MgIn$_2$SnAs$_4$ in I$\bar{4}$2m, no. 121, Si$_{As}$ defect; the study of a defect (r2SCAN+rVV10, along one configuration coordinate); width of the defect's emission band at half its height, at 300 K 0.14 eV
defect spinel Zn$_2$Ti$_3$O$_8$, Sc$_{Ti}$ defect; the study of a defect (r2SCAN, along one configuration coordinate); width of the defect's emission band at half its height, at 300 K 0.67 eV; defect's Huang-Rhys factor 21.2